We ran r²SCAN+rVV10 on CuInSTe (I212121) and found that its cell volume (Z = 4) is 402.4 Å³ and its volume per atom is 25.15 Å³. When PbFCl-type FNdS is calculated with DFT (r2SCAN), the conventional cell volume (Z = 2) is 108.0 Å³. When the scandium lutetium aluminum oxide ScLu2AlO6 (C2/m) is calculated with DFT (PBEsol), the unit cell volume is 220.5 Å³, the number of atoms in the cell is 20 and the volume per atom is 11.03 Å³. We ran hybrid DFT (HSE06) on BiKOTe (P4/nmm) and found that its unit-cell volume is 200.7 Å³ and its number of formula units Z is 2. We ran r²SCAN+rVV10 on the rubidium gold oxide Rb5Au3O2 (Pbam) and found that its cell volume is 578.4 Å³ and its number of formula units Z is 2. When SbO2 (antimony tetroxide) (Pmmn) is calculated with DFT (PBE), the conventional cell volume (12 atoms) is 203.5 Å³. We ran optB88-vdW on intermetallic Ru2CoAl3 (P4/mmm) and found that its unit cell volume (6 atoms) is 77.64 Å³. When ZrSnS3 (Pnma) is calculated with SCAN, the cell volume V (Z = 4) is 492.4 Å³.